Simulation summary

MgIr4Zn8 (space group I4/mmm); r2SCAN meta-GGA (remark: metallic, and in good metals electrons carry most of the heat); B/G: 2.43; v_l: 4.41 km/s; shear wave velocity: 2.27 km/s; average speed of sound: 2.55 km/s; Debye temperature: 304 K; minimum lattice thermal conductivity κ_min: 0.80 W m-1 K-1
Ca2Cu3InGe4 (space group P-4m2); r2SCAN meta-GGA (remark: metallic, and in good metals electrons carry most of the heat); B/G: 2.09; v_l: 4.64 km/s; shear wave velocity: 2.51 km/s; average speed of sound: 2.80 km/s; Debye temperature: 314 K; minimum lattice thermal conductivity κ_min: 0.76 W m-1 K-1
CrSn2O5 (space group P-1); r2SCAN+U; B/G: 2.91; v_l: 6.06 km/s; shear wave velocity: 2.94 km/s; average speed of sound: 3.30 km/s; Debye temperature: 426 K; minimum lattice thermal conductivity κ_min: 1.2 W m-1 K-1
Sc3FeB7 (space group Cmcm); r2SCAN meta-GGA (remark: metallic, and in good metals electrons carry most of the heat); B/G: 1.03; v_l: 10.5 km/s; shear wave velocity: 6.84 km/s; average speed of sound: 7.51 km/s; Debye temperature: 1048 K; minimum lattice thermal conductivity κ_min: 3.0 W m-1 K-1
NaCoF3 (space group Cmcm); r2SCAN+U; B/G: 2.35; v_l: 5.25 km/s; shear wave velocity: 2.74 km/s; average speed of sound: 3.06 km/s; Debye temperature: 405 K; minimum lattice thermal conductivity κ_min: 1.2 W m-1 K-1
Sc3PdSi3 (space group C2/m); r2SCAN meta-GGA (remark: metallic, and in good metals electrons carry most of the heat); B/G: 1.64; v_l: 6.95 km/s; shear wave velocity: 4.03 km/s; average speed of sound: 4.48 km/s; Debye temperature: 513 K; minimum lattice thermal conductivity κ_min: 1.2 W m-1 K-1
Hf2TaRh (space group P4/mmm); r2SCAN meta-GGA (remark: metallic, and in good metals electrons carry most of the heat); B/G: 2.43; v_l: 4.26 km/s; shear wave velocity: 2.19 km/s; average speed of sound: 2.46 km/s; Debye temperature: 277 K; minimum lattice thermal conductivity κ_min: 0.69 W m-1 K-1
LaTiMnGe2 (space group I-4m2); r2SCAN meta-GGA (remark: metallic, and in good metals electrons carry most of the heat); B/G: 1.55; v_l: 5.01 km/s; shear wave velocity: 2.95 km/s; average speed of sound: 3.27 km/s; Debye temperature: 357 K; minimum lattice thermal conductivity κ_min: 0.82 W m-1 K-1
CuMg2AlSe4 (space group I-42m); r2SCAN meta-GGA; B/G: 2.65; v_l: 4.71 km/s; shear wave velocity: 2.36 km/s; average speed of sound: 2.65 km/s; Debye temperature: 274 K; minimum lattice thermal conductivity κ_min: 0.63 W m-1 K-1
LaCoSeO6 (space group P312); r2SCAN+U; B/G: 2.48; v_l: 6.70 km/s; shear wave velocity: 3.43 km/s; average speed of sound: 3.84 km/s; Debye temperature: 499 K; minimum lattice thermal conductivity κ_min: 1.4 W m-1 K-1
Zr3Co2PdAl3 (space group P-62m); r2SCAN meta-GGA (remark: metallic, and in good metals electrons carry most of the heat); B/G: 2.19; v_l: 5.90 km/s; shear wave velocity: 3.14 km/s; average speed of sound: 3.51 km/s; Debye temperature: 411 K; minimum lattice thermal conductivity κ_min: 1.0 W m-1 K-1
ordered YAu2Ga1.5Al0.5 (space group P-4m2); r2SCAN meta-GGA (remark: metallic, and in good metals electrons carry most of the heat); B/G: 3.57; v_l: 3.88 km/s; shear wave velocity: 1.75 km/s; average speed of sound: 1.98 km/s; Debye temperature: 219 K; minimum lattice thermal conductivity κ_min: 0.57 W m-1 K-1
Zr3NiIr2InGa2 (space group Amm2); r2SCAN meta-GGA (remark: metallic, and in good metals electrons carry most of the heat); B/G: 2.56; v_l: 4.86 km/s; shear wave velocity: 2.46 km/s; average speed of sound: 2.76 km/s; Debye temperature: 318 K; minimum lattice thermal conductivity κ_min: 0.82 W m-1 K-1
Ti3Fe2Co (space group P-3m1); r2SCAN meta-GGA (remark: metallic, and in good metals electrons carry most of the heat); B/G: 1.60; v_l: 6.29 km/s; shear wave velocity: 3.67 km/s; average speed of sound: 4.07 km/s; Debye temperature: 513 K; minimum lattice thermal conductivity κ_min: 1.4 W m-1 K-1
YMg2Zn (space group Cmcm); r2SCAN meta-GGA (remark: metallic, and in good metals electrons carry most of the heat); B/G: 1.92; v_l: 4.91 km/s; shear wave velocity: 2.72 km/s; average speed of sound: 3.04 km/s; Debye temperature: 319 K; minimum lattice thermal conductivity κ_min: 0.72 W m-1 K-1
Ga(SO4)F (space group C2/c); r2SCAN meta-GGA; B/G: 1.51; v_l: 6.20 km/s; shear wave velocity: 3.67 km/s; average speed of sound: 4.07 km/s; Debye temperature: 541 K; minimum lattice thermal conductivity κ_min: 1.5 W m-1 K-1